First-principles data

Formula  Symmetry  Method  Result
GdP5  P2_1/m  DFT (r2SCAN)  volume of the unit cell (12 atoms) 248.8 Å³
Sc7Pd3H8  P6_3mc  DFT (r2SCAN)  volume of the unit cell (Z = 2) 450.0 Å³; volume per atom 12.50 Å³
ThGa  Cmcm  DFT-PBE  volume of the unit cell (Z = 4) 206.3 Å³
Hf4SnS9Se  P3m1  SevenNet-l3i5+D3(BJ) (machine-learned potential)  volume of the unit cell (Z = 1) 330.0 Å³; volume per atom 22.00 Å³
AgNiAl3  P3m1  DFT (r2SCAN)  volume of the unit cell (Z = 1) 76.90 Å³; volume per atom 15.38 Å³
BiSn2S2Br3  Cmcm  r2SCAN+rVV10  volume of the unit cell (Z = 4) 887.0 Å³; volume per atom 27.72 Å³
ZrPd8  I4/mmm  DFT (r2SCAN)  volume of the unit cell 277.4 Å³; number of atoms in the cell 18
RuPd  R-3m  DFT-PBE  volume of the unit cell (hexagonal axes, Z = 3) 86.68 Å³; volume per atom 14.45 Å³
Ga3O3N  R-3m  r2SCANh  volume of the unit cell (hexagonal axes) 425.9 Å³; number of formula units Z 6
Bi3Sb3S4Te5  P1  HSE06+D3  volume of the unit cell 451.4 Å³; number of formula units Z 1
Ca3Ni4Ga4  I-43m  DFT (r2SCAN)  volume of the unit cell 392.7 Å³; number of formula units Z 2
Na2O  Pnma  optB88-vdW  volume of the unit cell (Z = 4) 160.3 Å³
Hf2Zr2TiC3N2  P-6m2  DFT (r2SCAN)  volume of the unit cell (20 atoms) 240.4 Å³; volume per atom 12.02 Å³
Sn3SiGe4  R3  GFN1-xTB (tight binding)  volume of the unit cell (hexagonal axes, 24 atoms) 571.0 Å³; volume per atom 23.79 Å³
Ge5Sn3C6  Cm  DFT (r2SCAN)  volume of the unit cell 456.5 Å³; number of atoms in the cell 28
KGaC2O6  R-3  DFT-PBEsol  volume of the unit cell (hexagonal axes) 357.4 Å³; number of atoms in the cell 30
LiSr4BiTe3  P-3m1  r2SCAN+rVV10  volume of the unit cell (18 atoms) 621.5 Å³; volume per atom 34.53 Å³
Sr4TiRuO8  Cmmm  DFT-PBEsol  volume of the unit cell (28 atoms) 377.0 Å³
Pb2BeSTe2  I4/mmm  DFT (r2SCAN)  volume of the unit cell (12 atoms) 369.5 Å³
CsTl2FeF5  P4/mbm  PBE+U  volume of the unit cell (Z = 2) 386.6 Å³
MnO2  Fd-3m  BEEF-vdW  volume of the unit cell (48 atoms) 538.6 Å³
Sn3GeO8  R-3  hybrid DFT (HSE06)  volume of the unit cell (hexagonal axes, 36 atoms) 371.9 Å³; volume per atom 10.33 Å³
FePd3Pt2  P21/m  DFT (r2SCAN)  volume of the unit cell 176.4 Å³; number of atoms in the cell 12
TlAu3I4  P-1  r2SCAN+rVV10  volume of the unit cell (Z = 1) 270.4 Å³
Nb4InB2P  P-6m2  hybrid DFT (HSE06)  volume of the unit cell 121.3 Å³; number of formula units Z 1
C7Si5  Cm  DFT-PBE  volume of the unit cell (24 atoms) 236.3 Å³
HfZr3O8  P422  DFT-PBEsol  volume of the unit cell (12 atoms) 130.9 Å³; volume per atom 10.91 Å³
Mg2Pb  Fm-3m  HSE06+D3  volume of the unit cell (12 atoms) 299.9 Å³
Ba4P2O  Pbca  r2SCAN+rVV10  volume of the unit cell 881.7 Å³; number of atoms in the cell 28
Ta4Au  Fmmm  DFT (r2SCAN)  volume of the unit cell 357.6 Å³; number of formula units Z 4
ScBN2  R3m  PET-MAD-S 1.6 (machine-learned potential)  volume of the unit cell (hexagonal axes) 121.0 Å³; number of atoms in the cell 12
SnSi3  P3m1  PET-OMat-S (machine-learned potential)  volume of the unit cell (4 atoms) 95.74 Å³; volume per atom 23.93 Å³